1. AgSn4(PO4)6 [P-1], at a temperature of 300 K: DFT-r2SCAN cubic anharmonic force as a percentage of the harmonic force at classical thermal displacements 14
2. Sr3ScP3 [P21/c], La on Sr's site, site 4e at 0.4 0.23 0.92, in the growth that favours it most: r²SCAN+rVV10 with HSE06 band edges formation energy at the VBM for charge state +1 -0.84 eV
3. LaZn11Ge [C2/m]: DFT-r2SCAN g(EF) 0.28 per eV per atom
4. Tl2ZrS3 [P21/m]: r²SCAN+rVV10 mean on-site force constant Φii of Tl 32 N/m, mean on-site force constant Φii of Zr 156 N/m, mean on-site force constant Φii of S 97 N/m